Calculated properties

Task: estimate the RPBE result for Ni3Pt(001) surface [P2/m, monoclinic] (slab: large).
Answer: E_ads(O) from RPBE 1.23 eV